Simulation summary

When CuCr2O4 (I41/amd) is measured, the density is 5.4 g/cm³ (tetragonal, 298 K). When tetragonal CuCr2O4 (No. 141) is calculated with DFT-HSE06, the calculated E_g (direct) is 2.23 eV, the ρ is 5.45 g/cm^3 and the formation energy with respect to competing phases is -6 meV/atom.
When Mn1 O5 Se2 (No. 60) is calculated with DFT-HSE06, the calculated E_g (direct) is 3.72 eV.
When CdAlBiTe (R3m) is calculated with DFT-HSE06, the calculated E_g (direct) is 0.65 eV.
When Ga1 Mg1 N3 Zn2 (No. 160) is calculated with DFT-HSE06, the calculated E_g (direct) is 1.28 eV.